InAl4As3P2 (Imm2, no. 44) / r2SCAN / unit-cell volume 457.2 Å³ / number of formula units Z 2
Sc3SnO (Pm-3m, no. 221) / HSE06 / conventional cell volume 86.86 Å³ / number of formula units Z 1
CoSeO3·H2O (P2_1/c, no. 14) / r2SCAN+U+rVV10 / unit cell volume 344.3 Å³ / number of atoms in the cell 32 / volume per atom 10.76 Å³
Zr2GeC MAX phase (P6_3/mmc, no. 194) / HSE06 / unit cell volume (8 atoms) 131.0 Å³
TaCrN2 (Imm2, no. 44) / MACE-MPA-0 (machine-learned potential) / conventional cell volume (8 atoms) 77.88 Å³ / volume per atom 9.735 Å³
Zr3Mo2Ga4 (P6_3/mcm, no. 193) / r2SCAN / volume of the unit cell (Z = 2) 310.9 Å³
Ba3Sr3SnPb2Ge3 (C2, no. 5) / SevenNet-0 (machine-learned potential) / unit-cell volume 870.4 Å³ / number of formula units Z 2
InAg3O2 (Pmma, no. 51) / r2SCAN / unit cell volume (12 atoms) 218.0 Å³
Ba6Zn2Ga (Immm, no. 71) / r2SCAN / unit cell volume 1565 Å³ / number of formula units Z 4
Cs2YUSe4 (P2/m, no. 10) / r2SCAN+rVV10 / unit cell volume (8 atoms) 264.2 Å³
YRu3B2 (P6/mmm, no. 191) / r2SCAN / cell volume 78.42 Å³ / number of formula units Z 1
Sn2SbTaO6 (Pmm2, no. 25) / PBEsol / volume of the conventional unit cell 149.7 Å³ / number of formula units Z 1
MnCoNi4 (Pmm2, no. 25) / MACE-MPA-0 (machine-learned potential) / volume of the unit cell 67.61 Å³ / number of formula units Z 1
Sc2Ge2Te5 (P-3m1) / rev-vdW-DF2 / unit cell volume 256.8 Å³ / number of formula units Z 1 / volume per atom 28.53 Å³
Sr2InNbO6 (Fm-3m, no. 225) / optB88-vdW / conventional cell volume 561.4 Å³ / number of atoms in the cell 40
NbPt3 (I4/mmm) / r2SCAN+D3(BJ) / unit-cell volume (Z = 2) 123.4 Å³
In2TiAlSb2P2 (P1) / PBEsol / volume of the unit cell (Z = 1) 217.4 Å³ / volume per atom 27.18 Å³
LuZr3N4 (Cmmm, no. 65) / revTPSS / volume of the unit cell 192.4 Å³ / number of atoms in the cell 16
CaCd(SeO3)2 (P2_1/c, no. 14) / r2SCAN / cell volume (Z = 2) 302.6 Å³
SiGe3 (Imm2) / GFN1-xTB (tight binding) / cell volume V 379.8 Å³ / number of formula units Z 4
Lu2NO (R-3m) / PBEsol / unit cell volume (hexagonal axes, Z = 3) 152.4 Å³ / volume per atom 12.70 Å³
Mg3InN3 (P6_3/mmc, no. 194) / OFR2 / volume of the conventional unit cell (14 atoms) 202.0 Å³ / volume per atom 14.43 Å³
TiNbPd2 (P4/mmm, no. 123) / r2SCAN / unit cell volume (4 atoms) 62.72 Å³ / volume per atom 15.68 Å³
ordered MgS0.25Te0.75 (Amm2, no. 38) / r2SCAN / cell volume 491.0 Å³ / number of atoms in the cell 16